Simulation summary

Y3Pt2Si3 (Cmcm) / r2SCAN meta-GGA / color coordinate L* 73 / color coordinate a* 4 / b* (CIELAB color) 2 / C* 5
Sc2Ir3Ge (R-3m) / r2SCAN meta-GGA / computed energy gap including spin-orbit interaction 0.00 eV
orthorhombic Al₅WTi₆ (Cmmm) / r2SCAN meta-GGA / Ti 3d partial density of states at the Fermi level per eV per Ti atom 1.33 / W 5d partial density of states at the Fermi level per eV per W atom 0.50 / Al 3p partial density of states at the Fermi level per eV per Al atom 0.22
Cr2NiRh6 (C2/m) / r²SCAN+SOC / magnetic anisotropy constant K 0.84 MJ/m³ / magneto-crystalline anisotropy energy E_MCA 0.21 meV per magnetic atom / spin magnetization 0.19 T
rhombohedral Bi₂TeS₂ (R3m), point defect Te_S, 3a position (0, 0, 0.83), optimal growth conditions for forming this defect / r²SCAN+rVV10 with HSE06 band edges / energy of formation for net charge +2 with the electron chemical potential at the VBM -0.38 eV / energy of formation for net charge +1 with the electron chemical potential at the VBM 0.13 eV / energy of formation for net charge 0 with the electron chemical potential at the VBM 0.08 eV
monoclinic CuBi₅S₈ (C2) / r²SCAN+rVV10 / formation enthalpy -0.42 eV per atom
I41/amd HfSiO4(101) on monolayer WS2 / r²SCAN+rVV10 (remark: this method missed its lab check) / bulk static dielectric constant of the film material along the film normal 11.4 / optical permittivity ε_opt of the film material (bulk crystal, along the film normal) 3.77
orthorhombic Ba₂Ge (Pnma), point defect V_Ge / HSE06 hybrid DFT (remark: further charges may be stable) / (2+/+) thermodynamic transition level above the valence band edge 0.30 eV / (2+/+) thermodynamic transition level below the conduction band edge 0.01 eV / (+/0) thermodynamic transition level above the valence band edge 0.31 eV / (+/0) thermodynamic transition level below the conduction band edge 0.00 eV